r2SCAN shifted to the HSE06 gap predicts that Na3Sm2YS6 (C2/m) has a static refractive index n(0) of 2.22, a high-frequency dielectric constant ε∞ of 4.94, an index of refraction at 589 nm of 2.33, an optical anisotropy Δn in the long-wavelength limit of 0.116, a birefringence at 589 nm of 0.144 and an Abbe number of 15.
r2SCAN+rVV10 shifted to the HSE06 gap gives C2HO2Cl3 (P21/c) a static refractive index n(0) of 1.65, a high-frequency dielectric constant ε∞ of 2.73, an index of refraction at 589 nm of 1.67, an optical anisotropy Δn in the long-wavelength limit of 0.110, a birefringence at 589 nm of 0.116 and an Abbe number of 49.
r2SCAN shifted to the HSE06 gap predicts that Na3LiSe2 (P-4m2) has a static refractive index n(0) of 1.93, a high-frequency dielectric constant ε∞ of 3.73, an index of refraction at 589 nm of 2.02, an optical anisotropy Δn in the long-wavelength limit of 0.000, a birefringence at 589 nm of 0.000 and an Abbe number of 13.
r2SCAN+rVV10 shifted to the HSE06 gap gives Na3Ce2PuTe6 (C2/m) a static refractive index n(0) of 2.41, a high-frequency dielectric constant ε∞ of 5.80, an index of refraction at 589 nm of 2.64, an optical anisotropy Δn in the long-wavelength limit of 0.171, a birefringence at 589 nm of 0.354 and an optical absorption edge at 1 μm⁻¹ (direct transitions only) of 2.19 eV.
r2SCAN+rVV10 shifted to the HSE06 gap predicts that ZrSnBr6 (C2/m) has a static refractive index n(0) of 2.27, a high-frequency dielectric constant ε∞ of 5.15, an index of refraction at 589 nm of 2.51, an optical anisotropy Δn in the long-wavelength limit of 0.302, a birefringence at 589 nm of 0.589 and an optical absorption edge at 1 μm⁻¹ (direct transitions only) of 2.58 eV.
r2SCAN shifted to the HSE06 gap predicts that Na3Y2US6 (C2/m) has a static refractive index n(0) of 2.42, a high-frequency dielectric constant ε∞ of 5.84, an index of refraction at 589 nm of 2.03, an optical anisotropy Δn in the long-wavelength limit of 0.353, a birefringence at 589 nm of 0.199 and an optical absorption edge at 1 μm⁻¹ (direct transitions only) of 1.20 eV.
r2SCAN shifted to the HSE06 gap gives CsNaHgF6 (P312) a static refractive index n(0) of 1.64, a high-frequency dielectric constant ε∞ of 2.69, an index of refraction at 589 nm of 1.73, an optical anisotropy Δn in the long-wavelength limit of 0.014, a birefringence at 589 nm of 0.014 and an optical absorption edge at 1 μm⁻¹ (direct transitions only) of 2.63 eV.
r2SCAN+rVV10 shifted to the HSE06 gap predicts that Ba2GaBiO (P2_1/m) has a static refractive index n(0) of 3.36, a high-frequency dielectric constant ε∞ of 11.3, an index of refraction at 589 nm of 3.70, an optical anisotropy Δn in the long-wavelength limit of 0.754, a birefringence at 589 nm of 1.527 and an optical absorption edge at 1 μm⁻¹ (direct transitions only) of 0.64 eV.